DFT results

Ca₂IrPd₃As₄ [P-4m2, tetragonal] was studied in r2SCAN meta-GGA, where its density of states at the Fermi level equals 0.46 per eV per atom.
Within r2SCAN meta-GGA, Pd6Zn5Al [Immm] is found to have a density of states at the Fermi level of 0.24 per eV per atom.
Within r2SCAN meta-GGA, Sr₃Ni₂Zn₂P₄ [P-3m1, trigonal] is found to have a density of states at the Fermi level of 0.39 per eV per atom.
Within r2SCAN meta-GGA, Ca₁₃Mg₂ [P-1, triclinic] is found to have a density of states at the Fermi level of 1.13 per eV per atom.
Within r2SCAN meta-GGA, La₂Pt₈Ge [Amm2, orthorhombic] is found to have a density of states at the Fermi level of 0.44 per eV per atom.
Within r²SCAN+rVV10, Ti₂SbS₆ [C2/m, monoclinic] is found to have a density of states at the Fermi level of 0.23 per eV per atom.
LaMg₆Ag₄ [P-6m2, hexagonal] was studied in r2SCAN meta-GGA, where its density of states at the Fermi level equals 0.51 per eV per atom.
ordered Hf₀.₅Zr₀.₅Co [P4/mmm, tetragonal] was studied in r2SCAN meta-GGA, where its density of states at the Fermi level equals 0.47 per eV per atom.
Within r2SCAN meta-GGA, LaPd6Sn4 [P-6m2] is found to have a density of states at the Fermi level of 0.52 per eV per atom.
Within r2SCAN meta-GGA, La₂Ir₃ZnSb₄ [P-4m2, tetragonal] is found to have a density of states at the Fermi level of 0.45 per eV per atom.
Within r2SCAN meta-GGA, CoNi₄Ru [C2/m, monoclinic] is found to have a density of states at the Fermi level of 0.68 per eV per atom.
Cu7As [Pmmn] was studied in r²SCAN+rVV10, where its density of states at the Fermi level equals 0.30 per eV per atom.
Within r2SCAN meta-GGA, Sc3MnGa3 [C2/m] is found to have a density of states at the Fermi level of 0.48 per eV per atom.
YMg₁₄Ti [Pm, monoclinic] was studied in r2SCAN meta-GGA, where its density of states at the Fermi level equals 0.38 per eV per atom.
Within r2SCAN meta-GGA, YIrAl [Pnma, orthorhombic] is found to have a density of states at the Fermi level of 0.55 per eV per atom.
Within r2SCAN meta-GGA, Ni₃Pd₃Sn₂ [Pmmm, orthorhombic] is found to have a density of states at the Fermi level of 0.39 per eV per atom.
Ni2H [P-3m1] was studied in r2SCAN meta-GGA, where its density of states at the Fermi level equals 1.11 per eV per atom.
La₁₂Co₆Ag [Im-3, cubic] was studied in r2SCAN meta-GGA, where its density of states at the Fermi level equals 0.90 per eV per atom.
Within r2SCAN meta-GGA, Y₅Rh₄Pd [P4/mmm, tetragonal] is found to have a density of states at the Fermi level of 0.48 per eV per atom.
Sr₂Ag₃Al₄Si [P-4m2, tetragonal] was studied in r2SCAN meta-GGA, where its density of states at the Fermi level equals 0.42 per eV per atom.
Within r2SCAN meta-GGA, LaMg4Ga2 [P42/mnm] is found to have a density of states at the Fermi level of 0.53 per eV per atom.
SrIr₂Ga₉ [P6/mmm, hexagonal] was studied in r2SCAN meta-GGA, where its density of states at the Fermi level equals 0.14 per eV per atom.
Within r2SCAN meta-GGA, Au5Sb3 [P4/mmm] is found to have a density of states at the Fermi level of 0.35 per eV per atom.
Within r2SCAN meta-GGA, FeIr₃ [P4/mmm, tetragonal] is found to have a density of states at the Fermi level of 0.73 per eV per atom.
ordered Zr₀.₅Ti₀.₅Ta [F-43m, cubic] was studied in r2SCAN meta-GGA, where its density of states at the Fermi level equals 1.25 per eV per atom.
Within r2SCAN meta-GGA, HfZrNiAs [P2₁/m, monoclinic] is found to have a density of states at the Fermi level of 0.48 per eV per atom.
Sr₃Ag₂As₄ [C2/m, monoclinic] was studied in r²SCAN+rVV10, where its density of states at the Fermi level equals 0.11 per eV per atom.
Zr₂RuAl₃ [R-3m, rhombohedral] was studied in r2SCAN meta-GGA, where its density of states at the Fermi level equals 0.84 per eV per atom.
Y₂FeIr₄B₄ [Fmmm, orthorhombic] was studied in r2SCAN meta-GGA, where its density of states at the Fermi level equals 0.17 per eV per atom.
Within r2SCAN meta-GGA, Zr₂Ni₆Al [P-3m1, trigonal] is found to have a density of states at the Fermi level of 0.50 per eV per atom.
BaSr₂Ga₂Al₃ [P6₃/mmc, hexagonal] was studied in r2SCAN meta-GGA, where its density of states at the Fermi level equals 0.35 per eV per atom.
Within r2SCAN meta-GGA, Pt₈B₂P [C2/m, monoclinic] is found to have a density of states at the Fermi level of 0.41 per eV per atom.